Computed values

r²SCAN with HSE06 band edges predicts that interstitial Al in Rb2NaAl6F21 (C2) (remark: By its imaginary polar vibration the perfect crystal would distort at 0 K, and these numbers are for the undistorted form) has a zero phonon line (hole capture at charge 0) of 7.51 eV, a relaxation energy (hole capture at charge 0) of 1.10 eV, a mean phonon energy (hole capture at charge 0) of 60 meV, a lower bound on the Huang Rhys factor (hole capture at charge 0) of 18.4, a classical barrier to nonradiative capture (hole capture at charge 0) of 9.36 eV and an emission peak if radiative (hole capture at charge 0) of 6.41 eV.
r²SCAN+rVV10 with HSE06 band edges gives the point defect Bi_{Se} in LaBi3Se6 (P2_1/m) (Wyckoff 2e, x = 0.57, y = 0.25, z = 0.4) (remark: further charges may be stable) a zero phonon line (electron capture at charge 0) of 1.17 eV, a relaxation energy (electron capture at charge 0) of 0.25 eV, a mean phonon energy (electron capture at charge 0) of 15 meV, a lower bound on the Huang Rhys factor (electron capture at charge 0) of 16.5, a classical barrier to nonradiative capture (electron capture at charge 0) of 0.85 eV and an emission peak if radiative (electron capture at charge 0) of 0.92 eV.
r²SCAN with HSE06 band edges predicts that the point defect V_{N} in Mg4ZrN4 (P-1) (lattice site 2i, frac. coords [0.02, 0.32, 0.88]) (remark: further charges may be stable) has a zero phonon line (hole capture at charge +1) of 1.26 eV, a relaxation energy (hole capture at charge +1) of 0.69 eV, a mean phonon energy (hole capture at charge +1) of 44 meV, a classical barrier to nonradiative capture (hole capture at charge +1) of 0.12 eV, an emission peak if radiative (hole capture at charge +1) of 0.57 eV and an emission width at 300 K (hole capture at charge +1) of 0.50 eV.
r²SCAN with HSE06 band edges predicts that Nb on Zr's site in SrZr6O2F22 (P63mc) (site 6c at 0.17 0.83 0.38) (remark: The perfect crystal gains by a distortion that a defect or a carrier set off in another calculation, so it is probably unstable at 0 K, and these numbers are for the undistorted form) has a zero phonon line (hole capture at charge 0) of 4.34 eV, a relaxation energy (hole capture at charge 0) of 1.32 eV, a mean phonon energy (hole capture at charge 0) of 68 meV, a lower bound on the Huang Rhys factor (hole capture at charge 0) of 19.4 and an emission peak if radiative (hole capture at charge 0) of 3.02 eV.
r²SCAN with HSE06 band edges gives Ag on Ti's site in Ag2Ti4O9 (C2/m) (site 4i at 0.3 0 0.61) (remark: further charges may be stable) a zero phonon line (electron capture at charge -2) of 2.05 eV, a relaxation energy (electron capture at charge -2) of 0.68 eV, a mean phonon energy (electron capture at charge -2) of 64 meV, a lower bound on the Huang Rhys factor (electron capture at charge -2) of 10.6, a classical barrier to nonradiative capture (electron capture at charge -2) of 0.70 eV and an emission peak if radiative (electron capture at charge -2) of 1.37 eV.
r²SCAN with HSE06 band edges predicts that the point defect N_{In} in InAl3N4 (Cm) has a zero phonon line (electron capture at charge +1) of 1.85 eV, a relaxation energy (electron capture at charge +1) of 1.09 eV, a mean phonon energy (electron capture at charge +1) of 50 meV, a lower bound on the Huang Rhys factor (electron capture at charge +1) of 21.7, a classical barrier to nonradiative capture (electron capture at charge +1) of 0.13 eV and an emission peak if radiative (electron capture at charge +1) of 0.76 eV.
r²SCAN with HSE06 band edges predicts that C vacancy in SiC (P3m1) (site 1c at 2/3 1/3 0.95) has a zero phonon line (hole capture at charge +1) of 1.62 eV, a relaxation energy (hole capture at charge +1) of 0.62 eV, a mean phonon energy (hole capture at charge +1) of 61 meV, a lower bound on the Huang Rhys factor (hole capture at charge +1) of 10.1, a classical barrier to nonradiative capture (hole capture at charge +1) of 0.41 eV and an emission peak if radiative (hole capture at charge +1) of 1.01 eV.
r²SCAN with HSE06 band edges gives the point defect Y_{Sr} in SrLaMgTaO6 (Pc) (remark: further charges may be stable) a zero phonon line (hole capture at charge 0) of 4.83 eV, a relaxation energy (hole capture at charge 0) of 1.07 eV, a mean phonon energy (hole capture at charge 0) of 66 meV, a lower bound on the Huang Rhys factor (hole capture at charge 0) of 16.3, a classical barrier to nonradiative capture (hole capture at charge 0) of 3.29 eV and an emission peak if radiative (hole capture at charge 0) of 3.76 eV.
r²SCAN+rVV10 with HSE06 band edges gives C on Sb's site in Sr2MgBiSb (Cmc21) a zero phonon line (electron capture at charge 0) of 0.68 eV, a relaxation energy (electron capture at charge 0) of 0.31 eV, a mean phonon energy (electron capture at charge 0) of 20 meV, a lower bound on the Huang Rhys factor (electron capture at charge 0) of 15.9, a classical barrier to nonradiative capture (electron capture at charge 0) of 0.11 eV and an emission peak if radiative (electron capture at charge 0) of 0.37 eV.
r²SCAN with HSE06 band edges gives Ti on Ta's site in NaBa3TaO6 (R-3c) a zero phonon line (electron capture at charge 0) of 3.74 eV, a relaxation energy (electron capture at charge 0) of 1.02 eV, a mean phonon energy (electron capture at charge 0) of 51 meV, a lower bound on the Huang Rhys factor (electron capture at charge 0) of 19.8, a classical barrier to nonradiative capture (electron capture at charge 0) of 1.82 eV and an emission peak if radiative (electron capture at charge 0) of 2.72 eV.
r²SCAN with HSE06 band edges gives the point defect V_{S} in wurtzite-stannite Cu2CdSiS4 (crystallographic site 4b, atomic coordinates (0.22, 0.84, 0.87)) a zero phonon line (hole capture at charge -1) of 1.95 eV, a relaxation energy (hole capture at charge -1) of 0.52 eV, an emission peak if radiative (hole capture at charge -1) of 1.42 eV and an emission width at 300 K (hole capture at charge -1) of 0.40 eV.
HSE06 predicts that the point defect F_{Se} in 3R-GaSe (Wyckoff site 3a, x = 0, y = 0, z = 0.29) has a zero phonon line (electron capture at charge 0) of 0.93 eV, a relaxation energy (electron capture at charge 0) of 0.85 eV, a mean phonon energy (electron capture at charge 0) of 13 meV, a lower bound on the Huang Rhys factor (electron capture at charge 0) of 64.8 and a classical barrier to nonradiative capture (electron capture at charge 0) of 0.00 eV.
r²SCAN with HSE06 band edges predicts that the point defect S_{i} in chalcopyrite AgGaS2 (I-42d) has a zero phonon line (electron capture at charge +1) of 1.66 eV, a relaxation energy (electron capture at charge +1) of 0.20 eV, a mean phonon energy (electron capture at charge +1) of 38 meV, a classical barrier to nonradiative capture (electron capture at charge +1) of 2.60 eV, an emission peak if radiative (electron capture at charge +1) of 1.46 eV and an emission width at 300 K (electron capture at charge +1) of 0.26 eV.
r²SCAN with HSE06 band edges gives N on Al's site in Ga2AlN3 (Imm2) a zero phonon line (hole capture at charge 0) of 2.26 eV, a relaxation energy (hole capture at charge 0) of 1.28 eV, a mean phonon energy (hole capture at charge 0) of 35 meV, a lower bound on the Huang Rhys factor (hole capture at charge 0) of 36.8, a classical barrier to nonradiative capture (hole capture at charge 0) of 0.19 eV and an emission peak if radiative (hole capture at charge 0) of 0.98 eV.
r²SCAN with HSE06 band edges gives the point defect N_{O} in GeSi3O8 (P3_221) (6c (0.06, 0.85, 0.56)) (remark: further charges may be stable) a zero phonon line (hole capture at charge -1) of 3.62 eV, a relaxation energy (hole capture at charge -1) of 1.22 eV, a mean phonon energy (hole capture at charge -1) of 87 meV, a lower bound on the Huang Rhys factor (hole capture at charge -1) of 14.1, a classical barrier to nonradiative capture (hole capture at charge -1) of 1.18 eV and an emission peak if radiative (hole capture at charge -1) of 2.40 eV.
r²SCAN with HSE06 band edges predicts that the point defect K_{Na} in K5Na3Mo4O16 (P1) (Wyckoff site 1a, x = 0.34, y = 0.67, z = 0.68) has a zero phonon line (electron capture at charge +1) of 4.74 eV, a relaxation energy (electron capture at charge +1) of 2.04 eV, a mean phonon energy (electron capture at charge +1) of 47 meV, a classical barrier to nonradiative capture (electron capture at charge +1) of 0.90 eV, an emission peak if radiative (electron capture at charge +1) of 2.70 eV and an emission width at 300 K (electron capture at charge +1) of 0.86 eV.
r²SCAN with HSE06 band edges gives the point defect O_{F} in BaWTeO5F2 (P2_1/c) (Wyckoff 4e, x = 0.42, y = 0.03, z = 0.6) a zero phonon line (electron capture at charge 0) of 3.18 eV, a relaxation energy (electron capture at charge 0) of 1.76 eV, a mean phonon energy (electron capture at charge 0) of 44 meV, a lower bound on the Huang Rhys factor (electron capture at charge 0) of 39.7, a classical barrier to nonradiative capture (electron capture at charge 0) of 0.29 eV and an emission peak if radiative (electron capture at charge 0) of 1.42 eV.
r²SCAN+rVV10 with HSE06 band edges gives the point defect F_{Te} in Ga2TeS2 (I4_1md) a zero phonon line (hole capture at charge -1) of 1.55 eV, a relaxation energy (hole capture at charge -1) of 0.78 eV, an emission peak if radiative (hole capture at charge -1) of 0.77 eV and an emission width at 300 K (hole capture at charge -1) of 0.48 eV.
r²SCAN+rVV10 with HSE06 band edges gives Te vacancy in Cd4Te2SeS (I-42m) (remark: further charges may be stable) a zero phonon line (electron capture at charge +1) of 0.99 eV, a mean phonon energy (electron capture at charge +1) of 12 meV and a classical barrier to nonradiative capture (electron capture at charge +1) of 0.01 eV.
r²SCAN with HSE06 band edges predicts that the point defect In_{Hf} in o-HfO2 (Pca2_1) (remark: further charges may be stable) has a zero phonon line (electron capture at charge 0) of 5.26 eV, a relaxation energy (electron capture at charge 0) of 1.10 eV, a mean phonon energy (electron capture at charge 0) of 50 meV, a lower bound on the Huang Rhys factor (electron capture at charge 0) of 22.0, a classical barrier to nonradiative capture (electron capture at charge 0) of 3.91 eV and an emission peak if radiative (electron capture at charge 0) of 4.16 eV.
r²SCAN with HSE06 band edges gives the point defect Fe_{i} in tetragonal PbTiO3 (remark: further charges may be stable) a zero phonon line (electron capture at charge +3) of 1.68 eV, a relaxation energy (electron capture at charge +3) of 0.63 eV, a mean phonon energy (electron capture at charge +3) of 64 meV, a lower bound on the Huang Rhys factor (electron capture at charge +3) of 9.9, a classical barrier to nonradiative capture (electron capture at charge +3) of 0.43 eV and an emission peak if radiative (electron capture at charge +3) of 1.04 eV.
r²SCAN with HSE06 band edges predicts that the point defect V_{O} in BaSr2O3 (P-3m1) (2d (1/3, 2/3, z) with z = 0.82) (remark: further charges may be stable) has a zero phonon line (hole capture at charge +1) of 2.48 eV, a relaxation energy (hole capture at charge +1) of 0.69 eV, a mean phonon energy (hole capture at charge +1) of 40 meV, a lower bound on the Huang Rhys factor (hole capture at charge +1) of 17.4, a classical barrier to nonradiative capture (hole capture at charge +1) of 1.16 eV and an emission peak if radiative (hole capture at charge +1) of 1.79 eV.
r²SCAN with HSE06 band edges gives N on O's site in Fr3Lu(PO4)2 (P-3m1) (site 6i at 0.19 0.81 0.64) a zero phonon line (electron capture at charge 0) of 3.31 eV, a relaxation energy (electron capture at charge 0) of 1.32 eV, a mean phonon energy (electron capture at charge 0) of 70 meV, an emission peak if radiative (electron capture at charge 0) of 1.99 eV and an emission width at 300 K (electron capture at charge 0) of 0.77 eV.
r²SCAN with HSE06 band edges gives the point defect Ni_{As} in Ag3AsS4 (Pmn2_1) a zero phonon line (hole capture at charge -1) of 0.93 eV, a relaxation energy (hole capture at charge -1) of 0.11 eV, an emission peak if radiative (hole capture at charge -1) of 0.81 eV and an emission width at 300 K (hole capture at charge -1) of 0.18 eV.